gamma-Y2Si2O7, temperature: 600 K
functional: r2SCAN
50% thermal conductivity accumulation frequency at 100 nm grain size: 85 cm^-1
90% thermal conductivity accumulation frequency at 100 nm grain size: 409 cm^-1

monoclinic Pt6Si5 (P2_1/m, #11), temperature: 300 K
functional: r2SCAN
50% thermal conductivity accumulation frequency at 100 nm grain size: 46 cm^-1
90% thermal conductivity accumulation frequency at 100 nm grain size: 117 cm^-1